Crystal & Space group & Functional & Result \\
\hline
K2 Pb1 Sb2 & Ibam, No. 72 & rev-vdW-DF2 & unit cell volume 846.3 Å³; number of formula units Z 4 \\
Hf1 O3 Sn1 & Pbam, No. 55 & r²SCAN & unit cell volume (Z = 8) 563.2 Å³ \\